ordered InGa0.5Al0.5NP in Pm by PET-OMAD-S (machine-learned potential) → conventional cell volume 283.0 Å³, number of atoms in the cell 16